Calculated properties

With EAM (force field), we obtain for tetragonal Fe<sub>6</sub>PdPt (P4/mmm, #123) an energy of mixing ΔE<sub>mix</sub> (reference states: Fe<sub>3</sub>Pt and Fe<sub>3</sub>Pd, both in space group Pm-3m) of 10.45 meV atom⁻¹.